Formula  Symmetry  Method  Remark  Result
Fe2Hf3Mn  P4/mmm, tetragonal  r²SCAN  -  mean Bader basin volume (Hf) 14.7 Å³; mean Bader basin volume (Mn) 17.8 Å³; mean Bader basin volume (Fe) 17.2 Å³
Au4Cu2Ga  I4/mmm, tetragonal  r²SCAN  -  formation energy -0.1 eV/atom
Li2MgPbS4  I-42m, tetragonal  GGA-PBEsol  doubtful  static dielectric constant 9
AlCo3Ge3Ni  R3, rhombohedral  r²SCAN  -  electrons per atom (filled shells, Ge 4s) 1.4; band centre from the Fermi level (filled shells, Ge 4s) -9.53 eV; electrons per atom (filled shells, Ge 4p) 2.9; band centre from the Fermi level (filled shells, Ge 4p) -4.76 eV
Sm3WO6(BO3)  P63  r²SCAN  -  electron Frohlich coupling 4.46; electron polaron binding 313 meV; electron polaron mass 10 m_e; mean longitudinal polar phonon 66 meV
Mg4Co  I4/m  BEEF-vdW  -  density of states within about 0.2 eV of the Fermi level 0.415 states/eV per atom
La2BiO2  Cmce  r²SCAN+rVV10  -  calculated band gap 0.3 eV
Al2As4Ca3  C2/c, monoclinic  GGA-PBEsol  -  lowest optical phonon at the zone centre (negative if imaginary) 74.90 cm⁻¹